Computed values

DFT (r2SCAN) run on YPdCuSn₂ (No. 119) finished: unscreened plasma energy of free electrons = 5.38 eV, least unscreened plasma energy over polarisations = 4.79 eV, lowest plasmon = 13.00 eV, plasmonic quality −ε1/ε2 at 633 nm = 0.16, sunlight absorbed by an opaque piece = 44 %, daylight through a 10 nm film = 35 %
DFT (r2SCAN) run on YbFe₆Ge₆ (No. 191) finished: unscreened plasma energy of free electrons = 1.70 eV, least unscreened plasma energy over polarisations = 1.62 eV, lowest plasmon = 18.43 eV, sunlight absorbed by an opaque piece = 46 %, daylight through a 10 nm film = 22 %, width of hyperbolic range = 0.00 eV
DFT (r2SCAN) run on Sc₅Ga₅Al₂ (No. 12) finished: unscreened plasma energy of free electrons = 2.90 eV, least unscreened plasma energy over polarisations = 2.54 eV, lowest plasmon = 14.56 eV, sunlight absorbed by an opaque piece = 44 %, daylight through a 10 nm film = 25 %, width of hyperbolic range = 0.00 eV
DFT (r2SCAN) run on Mg₂AgN (No. 63) finished: unscreened plasma energy of free electrons = 4.35 eV, least unscreened plasma energy over polarisations = 1.32 eV, lowest plasmon = 11.62 eV, sunlight absorbed by an opaque piece = 40 %, width of hyperbolic range = 1.24 eV
DFT (r2SCAN) run on Pt₃AuZn₈ (No. 139) finished: unscreened plasma energy of free electrons = 7.02 eV, lowest plasmon = 7.35 eV, plasmonic quality −ε1/ε2 at 633 nm = 1.5, sunlight absorbed by an opaque piece = 23 %, daylight through a 10 nm film = 28 %, width of hyperbolic range = 0.00 eV
r²SCAN+rVV10 run on YMgSc₄Se₈ (No. 160) finished: unscreened plasma energy of free electrons = 1.85 eV, lowest plasmon = 17.29 eV, sunlight absorbed by an opaque piece = 79 %, daylight through a 10 nm film = 85 %, width of hyperbolic range = 0.00 eV, mean interband ε2 from 800 to 2500 nm = 1.3
DFT (r2SCAN) run on ScNb₂Ga₄ (No. 139) finished: unscreened plasma energy of free electrons = 3.61 eV, least unscreened plasma energy over polarisations = 3.54 eV, lowest plasmon = 16.19 eV, sunlight absorbed by an opaque piece = 48 %, daylight through a 10 nm film = 27 %, width of hyperbolic range = 0.00 eV
DFT (r2SCAN) run on Hf₃GeN₂ (No. 194) finished: unscreened plasma energy of free electrons = 4.46 eV, least unscreened plasma energy over polarisations = 4.32 eV, lowest plasmon = 19.01 eV, plasmonic quality −ε1/ε2 at 633 nm = 0.45, sunlight absorbed by an opaque piece = 34 %, daylight through a 10 nm film = 16 %
DFT (r2SCAN) run on Ti₂Ni₂Ga (No. 136) finished: unscreened plasma energy of free electrons = 3.07 eV, least unscreened plasma energy over polarisations = 2.21 eV, lowest plasmon = 15.59 eV, plasmonic quality −ε1/ε2 at 633 nm = 0.09, sunlight absorbed by an opaque piece = 40 %, daylight through a 10 nm film = 18 %
DFT (r2SCAN) run on GdPdPtIn (No. 186) finished: unscreened plasma energy of free electrons = 4.78 eV, least unscreened plasma energy over polarisations = 4.10 eV, lowest plasmon = 12.00 eV, plasmonic quality −ε1/ε2 at 633 nm = 0.40, sunlight absorbed by an opaque piece = 39 %, daylight through a 10 nm film = 42 %
DFT (r2SCAN) run on Pd₇InBi₂Sb₂ (No. 12) finished: unscreened plasma energy of free electrons = 4.19 eV, least unscreened plasma energy over polarisations = 2.41 eV, lowest plasmon = 13.33 eV, plasmonic quality −ε1/ε2 at 633 nm = 0.64, sunlight absorbed by an opaque piece = 31 %, daylight through a 10 nm film = 23 %
DFT (r2SCAN) run on Ti₃Nb₄Mo₂ (No. 12) finished: unscreened plasma energy of free electrons = 4.32 eV, least unscreened plasma energy over polarisations = 3.25 eV, lowest plasmon = 10.63 eV, plasmonic quality −ε1/ε2 at 633 nm = 0.17, sunlight absorbed by an opaque piece = 33 %, daylight through a 10 nm film = 17 %
DFT (r2SCAN) run on Mg₃Ni₂Zn (No. 227) finished: unscreened plasma energy of free electrons = 4.00 eV, lowest plasmon = 12.11 eV, plasmonic quality −ε1/ε2 at 633 nm = 0.63, sunlight absorbed by an opaque piece = 32 %, daylight through a 10 nm film = 24 %, mean interband ε2 from 800 to 2500 nm = 34
DFT (r2SCAN) run on CeRuAl (No. 62) finished: unscreened plasma energy of free electrons = 1.31 eV, least unscreened plasma energy over polarisations = 1.03 eV, lowest plasmon = 14.96 eV, sunlight absorbed by an opaque piece = 42 %, daylight through a 10 nm film = 14 %, width of hyperbolic range = 0.00 eV
DFT (r2SCAN) run on TiV₂Ir (No. 216) finished: unscreened plasma energy of free electrons = 4.26 eV, lowest plasmon = 13.58 eV, sunlight absorbed by an opaque piece = 39 %, daylight through a 10 nm film = 14 %, mean interband ε2 from 800 to 2500 nm = 41
DFT (r2SCAN) run on Y₂Zn (No. 62) finished: unscreened plasma energy of free electrons = 1.51 eV, least unscreened plasma energy over polarisations = 1.35 eV, lowest plasmon = 12.62 eV, plasmonic quality −ε1/ε2 at 633 nm = 0.25, sunlight absorbed by an opaque piece = 43 %, daylight through a 10 nm film = 29 %
r²SCAN+rVV10 run on In₃Te (No. 44) finished: unscreened plasma energy of free electrons = 5.30 eV, least unscreened plasma energy over polarisations = 4.40 eV, lowest plasmon = 12.24 eV, sunlight absorbed by an opaque piece = 35 %, daylight through a 10 nm film = 11 %, width of hyperbolic range = 0.00 eV
DFT (r2SCAN) run on Zr2Ni2Cu2InAl (P-4m2) finished: unscreened plasma energy of free electrons = 3.31 eV, least unscreened plasma energy over polarisations = 3.23 eV, lowest plasmon = 14.65 eV, sunlight absorbed by an opaque piece = 49 %, daylight through a 10 nm film = 34 %, width of hyperbolic range = 0.00 eV
DFT (r2SCAN) run on ScMg₂Ir (No. 63) finished: unscreened plasma energy of free electrons = 4.19 eV, least unscreened plasma energy over polarisations = 3.63 eV, lowest plasmon = 10.69 eV, plasmonic quality −ε1/ε2 at 633 nm = 0.12, sunlight absorbed by an opaque piece = 44 %, daylight through a 10 nm film = 35 %
DFT (r2SCAN) run on La₂Mg₄PdPt (No. 38) finished: unscreened plasma energy of free electrons = 3.21 eV, least unscreened plasma energy over polarisations = 2.17 eV, lowest plasmon = 11.05 eV, plasmonic quality −ε1/ε2 at 633 nm = 0.32, sunlight absorbed by an opaque piece = 39 %, daylight through a 10 nm film = 25 %
DFT (r2SCAN) run on ZrFe₄In (No. 216) finished: unscreened plasma energy of free electrons = 2.79 eV, lowest plasmon = 14.94 eV, sunlight absorbed by an opaque piece = 41 %, daylight through a 10 nm film = 23 %, mean interband ε2 from 800 to 2500 nm = 51
DFT (r2SCAN) run on YHfCu₆ (No. 25) finished: unscreened plasma energy of free electrons = 4.10 eV, least unscreened plasma energy over polarisations = 3.41 eV, lowest plasmon = 13.64 eV, plasmonic quality −ε1/ε2 at 633 nm = 0.25, sunlight absorbed by an opaque piece = 38 %, daylight through a 10 nm film = 31 %
DFT (r2SCAN) run on Nb₆SnBi (No. 200) finished: unscreened plasma energy of free electrons = 2.93 eV, lowest plasmon = 19.39 eV, sunlight absorbed by an opaque piece = 40 %, daylight through a 10 nm film = 16 %, mean interband ε2 from 800 to 2500 nm = 45
DFT (r2SCAN) run on Al (No. 223) finished: unscreened plasma energy of free electrons = 10.06 eV, lowest plasmon = 15.90 eV, plasmonic quality −ε1/ε2 at 633 nm = 3.2, sunlight absorbed by an opaque piece = 8 %, daylight through a 10 nm film = 8 %, mean interband ε2 from 800 to 2500 nm = 126 [observed: Al (Fm-3m): plasma energy 12.5 eV (298 K, intraband Drude strength, optical)]
DFT (r2SCAN) run on Ba₂RuRhGa₆ (No. 71) finished: unscreened plasma energy of free electrons = 1.86 eV, least unscreened plasma energy over polarisations = 1.74 eV, lowest plasmon = 12.47 eV, sunlight absorbed by an opaque piece = 51 %, daylight through a 10 nm film = 24 %, width of hyperbolic range = 0.00 eV
DFT (r2SCAN) run on V₅CrRu₂ (No. 139) finished: unscreened plasma energy of free electrons = 4.56 eV, least unscreened plasma energy over polarisations = 4.04 eV, lowest plasmon = 10.76 eV, sunlight absorbed by an opaque piece = 37 %, daylight through a 10 nm film = 12 %, width of hyperbolic range = 0.00 eV
DFT (r2SCAN) run on Ba₂Pt₄Zn₃Sn (No. 115) finished: unscreened plasma energy of free electrons = 4.35 eV, least unscreened plasma energy over polarisations = 2.41 eV, lowest plasmon = 11.59 eV, plasmonic quality −ε1/ε2 at 633 nm = 0.56, sunlight absorbed by an opaque piece = 38 %, daylight through a 10 nm film = 35 %
DFT (r2SCAN) run on Ba2Pt4InSb3 (P-4m2) finished: unscreened plasma energy of free electrons = 4.17 eV, least unscreened plasma energy over polarisations = 3.16 eV, lowest plasmon = 12.03 eV, plasmonic quality −ε1/ε2 at 633 nm = 0.18, sunlight absorbed by an opaque piece = 44 %, daylight through a 10 nm film = 35 %
r²SCAN+rVV10 run on SrBi₃ (No. 71) finished: unscreened plasma energy of free electrons = 5.32 eV, least unscreened plasma energy over polarisations = 3.26 eV, lowest plasmon = 13.11 eV, plasmonic quality −ε1/ε2 at 633 nm = 0.44, sunlight absorbed by an opaque piece = 33 %, daylight through a 10 nm film = 21 %
DFT (r2SCAN) run on VRuIr₂ (No. 40) finished: unscreened plasma energy of free electrons = 4.26 eV, least unscreened plasma energy over polarisations = 3.99 eV, sunlight absorbed by an opaque piece = 34 %, daylight through a 10 nm film = 6 %, width of hyperbolic range = 0.00 eV, mean interband ε2 from 800 to 2500 nm = 51
DFT (r2SCAN) run on LaYZnGa (No. 216) finished: unscreened plasma energy of free electrons = 3.47 eV, lowest plasmon = 12.57 eV, sunlight absorbed by an opaque piece = 42 %, daylight through a 10 nm film = 19 %, mean interband ε2 from 800 to 2500 nm = 30
DFT (r2SCAN) run on V₄Mo₃Ir (No. 123) finished: unscreened plasma energy of free electrons = 5.17 eV, least unscreened plasma energy over polarisations = 5.08 eV, lowest plasmon = 11.33 eV, plasmonic quality −ε1/ε2 at 633 nm = 0.03, sunlight absorbed by an opaque piece = 34 %, daylight through a 10 nm film = 14 %